First-principles data

Task: estimate the DFT-r2SCAN result for the rubidium sodium silicide Rb₇NaSi₈ (Pa3̄, #205).
Answer: per-axis rms displacement of Rb atoms from equilibrium at 298 K 0.203 Å, per-axis rms displacement of Na atoms from equilibrium at 298 K 0.169 Å and per-axis rms displacement of Si atoms from equilibrium at 298 K 0.151 Å

Task: estimate the DFT-r2SCAN result for the zinc beryllium selenide Zn₃BeSe₄ (I4̄2m, #121).
Answer: per-axis rms displacement of Zn atoms from equilibrium at 298 K 0.105 Å, per-axis rms displacement of Be atoms from equilibrium at 298 K 0.102 Å and per-axis rms displacement of Se atoms from equilibrium at 298 K 0.088 Å